NZP-type CsZr2(PO4)3 (at T = 600 K) was studied in r2SCAN, where its lattice thermal conductivity within one 100 nm grain (a) equals 1.2 W/(m K), its lattice thermal conductivity within one 100 nm grain (b) equals 1.2 W/(m K) and its lattice thermal conductivity within one 100 nm grain (c) equals 1.4 W/(m K).
Pr2SiO4(CN2) [No. 2] (at T = 300 K) was studied in r2SCAN, where its lattice thermal conductivity within one 100 nm grain (a) equals 2.2 W/(m K), its lattice thermal conductivity within one 100 nm grain (b) equals 2.2 W/(m K) and its lattice thermal conductivity within one 100 nm grain (c) equals 1.8 W/(m K).
MnAl2Te4 [I-4] (at 600 K) was studied in r²SCAN+rVV10, where its lattice thermal conductivity within one 100 nm grain (a) equals 1.4 W/(m K), its lattice thermal conductivity within one 100 nm grain (b) equals 1.4 W/(m K) and its lattice thermal conductivity within one 100 nm grain (c) equals 1.7 W/(m K).
Cs2PdAs2 [No. 63] (at T = 300 K) was studied in r²SCAN+rVV10, where its lattice thermal conductivity within one 100 nm grain (a) equals 0.55 W/(m K), its lattice thermal conductivity within one 100 nm grain (b) equals 0.38 W/(m K) and its lattice thermal conductivity within one 100 nm grain (c) equals 0.88 W/(m K).
Within r²SCAN+U, AgCrO2 [No. 13] (at T = 300 K) is found to have a lattice thermal conductivity within one 100 nm grain (a) of 18 W/(m K), a lattice thermal conductivity within one 100 nm grain (b) of 27 W/(m K) and a lattice thermal conductivity within one 100 nm grain (c) of 28 W/(m K).
Within r²SCAN+U, MnAs2O4 [P42/mbc] (at 300 K) is found to have a lattice thermal conductivity within one 100 nm grain (a) of 2.2 W/(m K), a lattice thermal conductivity within one 100 nm grain (b) of 2.2 W/(m K) and a lattice thermal conductivity within one 100 nm grain (c) of 4.7 W/(m K).
Ca4PdO6 [No. 167] (at T = 300 K) was studied in r2SCAN, where its lattice thermal conductivity within one 100 nm grain (a) equals 2.9 W/(m K), its lattice thermal conductivity within one 100 nm grain (b) equals 2.9 W/(m K) and its lattice thermal conductivity within one 100 nm grain (c) equals 4.4 W/(m K).
Within r²SCAN+rVV10, Cu2Al2Te3S [No. 5] (at T = 600 K) is found to have a lattice thermal conductivity within one 100 nm grain (a) of 1.9 W/(m K), a lattice thermal conductivity within one 100 nm grain (b) of 1.9 W/(m K) and a lattice thermal conductivity within one 100 nm grain (c) of 1.9 W/(m K).
Within r2SCAN, Sr3SmRhO6 [R-3c] (at 300 K) is found to have a lattice thermal conductivity within one 100 nm grain (a) of 2.8 W/(m K), a lattice thermal conductivity within one 100 nm grain (b) of 2.8 W/(m K) and a lattice thermal conductivity within one 100 nm grain (c) of 4.8 W/(m K).
Within r2SCAN, SrBiSbO6 [No. 163] (at T = 300 K) is found to have a lattice thermal conductivity within one 100 nm grain (a) of 5.2 W/(m K), a lattice thermal conductivity within one 100 nm grain (b) of 5.2 W/(m K) and a lattice thermal conductivity within one 100 nm grain (c) of 2.3 W/(m K).
CsCoScSe3 [Cmcm] (at 300 K) was studied in r²SCAN+rVV10, where its lattice thermal conductivity within one 100 nm grain (a) equals 2.7 W/(m K), its lattice thermal conductivity within one 100 nm grain (b) equals 0.69 W/(m K) and its lattice thermal conductivity within one 100 nm grain (c) equals 1.7 W/(m K).
CaNi2O3(O2) [No. 59] (at T = 300 K) was studied in r²SCAN+U, where its lattice thermal conductivity within one 100 nm grain (a) equals 8.1 W/(m K), its lattice thermal conductivity within one 100 nm grain (b) equals 6.7 W/(m K) and its lattice thermal conductivity within one 100 nm grain (c) equals 2.9 W/(m K).
Within r2SCAN, alpha-Zr2N2S (at T = 600 K) is found to have a lattice thermal conductivity within one 100 nm grain (a) of 7.2 W/(m K), a lattice thermal conductivity within one 100 nm grain (b) of 7.2 W/(m K) and a lattice thermal conductivity within one 100 nm grain (c) of 3.2 W/(m K).
Mg3PdO2(BO3)2 [C2/m] (at 600 K) was studied in r2SCAN, where its lattice thermal conductivity within one 100 nm grain (a) equals 3.8 W/(m K), its lattice thermal conductivity within one 100 nm grain (b) equals 14 W/(m K) and its lattice thermal conductivity within one 100 nm grain (c) equals 7.9 W/(m K).
Zn2GeSiN4 [No. 4] (at T = 300 K) was studied in r2SCAN, where its lattice thermal conductivity within one 100 nm grain (a) equals 10 W/(m K), its lattice thermal conductivity within one 100 nm grain (b) equals 13 W/(m K) and its lattice thermal conductivity within one 100 nm grain (c) equals 11 W/(m K).
Within r2SCAN, CaAlSiO4(OH) [P212121] (at 600 K) is found to have a lattice thermal conductivity within one 100 nm grain (a) of 3.6 W/(m K), a lattice thermal conductivity within one 100 nm grain (b) of 3.1 W/(m K) and a lattice thermal conductivity within one 100 nm grain (c) of 4.2 W/(m K).
Within r2SCAN, Na2Cu3Ge4O12 [No. 2] (at T = 600 K) is found to have a lattice thermal conductivity within one 100 nm grain (a) of 2.0 W/(m K), a lattice thermal conductivity within one 100 nm grain (b) of 1.3 W/(m K) and a lattice thermal conductivity within one 100 nm grain (c) of 1.7 W/(m K).
CuMnVS4 [No. 74] (at T = 300 K) was studied in r2SCAN (remark: metallic, and in good metals electrons carry most of the heat; the lattice part leaves out scattering by electrons, so may be too high), where its lattice thermal conductivity within one 100 nm grain (a) equals 3.0 W/(m K), its lattice thermal conductivity within one 100 nm grain (b) equals 3.3 W/(m K) and its lattice thermal conductivity within one 100 nm grain (c) equals 3.5 W/(m K).
YFeW2O8 [No. 2] (at T = 300 K) was studied in r²SCAN+U, where its lattice thermal conductivity within one 100 nm grain (a) equals 2.8 W/(m K), its lattice thermal conductivity within one 100 nm grain (b) equals 1.8 W/(m K) and its lattice thermal conductivity within one 100 nm grain (c) equals 1.9 W/(m K).
BaP [No. 61] (at T = 600 K) was studied in r²SCAN+rVV10, where its lattice thermal conductivity within one 100 nm grain (a) equals 1.2 W/(m K), its lattice thermal conductivity within one 100 nm grain (b) equals 1.1 W/(m K) and its lattice thermal conductivity within one 100 nm grain (c) equals 0.66 W/(m K).
Within r2SCAN, Sr2MnN3 [No. 2] (at T = 300 K) is found to have a lattice thermal conductivity within one 100 nm grain (a) of 1.9 W/(m K), a lattice thermal conductivity within one 100 nm grain (b) of 2.7 W/(m K) and a lattice thermal conductivity within one 100 nm grain (c) of 2.9 W/(m K).
wurtz-stannite Li2CdGeO4 (at T = 600 K) was studied in r2SCAN, where its lattice thermal conductivity within one 100 nm grain (a) equals 3.7 W/(m K), its lattice thermal conductivity within one 100 nm grain (b) equals 1.6 W/(m K) and its lattice thermal conductivity within one 100 nm grain (c) equals 2.2 W/(m K).
β-La2WO6 (at T = 300 K) was studied in r2SCAN, where its lattice thermal conductivity within one 100 nm grain (a) equals 0.91 W/(m K), its lattice thermal conductivity within one 100 nm grain (b) equals 0.73 W/(m K) and its lattice thermal conductivity within one 100 nm grain (c) equals 0.86 W/(m K).
RbCr3S3 [No. 176] (at T = 600 K) was studied in r2SCAN, where its lattice thermal conductivity within one 100 nm grain (a) equals 0.32 W/(m K), its lattice thermal conductivity within one 100 nm grain (b) equals 0.32 W/(m K) and its lattice thermal conductivity within one 100 nm grain (c) equals 3.4 W/(m K).
Ca3Sn2O7 [No. 36] (at T = 300 K) was studied in r2SCAN, where its lattice thermal conductivity within one 100 nm grain (a) equals 2.8 W/(m K), its lattice thermal conductivity within one 100 nm grain (b) equals 3.5 W/(m K) and its lattice thermal conductivity within one 100 nm grain (c) equals 3.9 W/(m K).
Within r2SCAN, ordered inverse spinel MgIn2O4 [No. 91] (at T = 300 K) is found to have a lattice thermal conductivity within one 100 nm grain (a) of 5.4 W/(m K), a lattice thermal conductivity within one 100 nm grain (b) of 5.4 W/(m K) and a lattice thermal conductivity within one 100 nm grain (c) of 5.8 W/(m K).
Within r2SCAN, Sc4SbN3 [P63/mmc] (at 300 K) (remark: metallic, and in good metals electrons carry most of the heat; the lattice part leaves out scattering by electrons, so may be too high) is found to have a lattice thermal conductivity within one 100 nm grain (a) of 11 W/(m K), a lattice thermal conductivity within one 100 nm grain (b) of 11 W/(m K) and a lattice thermal conductivity within one 100 nm grain (c) of 1.9 W/(m K).
Within r2SCAN, TbTaO4 [No. 15] (at T = 300 K) is found to have a lattice thermal conductivity within one 100 nm grain (a) of 4.9 W/(m K), a lattice thermal conductivity within one 100 nm grain (b) of 3.0 W/(m K) and a lattice thermal conductivity within one 100 nm grain (c) of 4.8 W/(m K).
Within r²SCAN+rVV10, Ca6Te5 [No. 12] (at T = 600 K) is found to have a lattice thermal conductivity within one 100 nm grain (a) of 1.7 W/(m K), a lattice thermal conductivity within one 100 nm grain (b) of 1.5 W/(m K) and a lattice thermal conductivity within one 100 nm grain (c) of 1.7 W/(m K).
EuBi2O4I [No. 123] (at T = 600 K) was studied in r2SCAN, where its lattice thermal conductivity within one 100 nm grain (a) equals 3.5 W/(m K), its lattice thermal conductivity within one 100 nm grain (b) equals 3.5 W/(m K) and its lattice thermal conductivity within one 100 nm grain (c) equals 0.56 W/(m K).
Within r2SCAN, Ca2MgPtO6 [P21/c] (at 600 K) is found to have a lattice thermal conductivity within one 100 nm grain (a) of 2.2 W/(m K), a lattice thermal conductivity within one 100 nm grain (b) of 2.2 W/(m K) and a lattice thermal conductivity within one 100 nm grain (c) of 2.5 W/(m K).
Within r2SCAN, YCrS3 [No. 62] (at T = 300 K) is found to have a lattice thermal conductivity within one 100 nm grain (a) of 2.7 W/(m K), a lattice thermal conductivity within one 100 nm grain (b) of 2.2 W/(m K) and a lattice thermal conductivity within one 100 nm grain (c) of 2.0 W/(m K).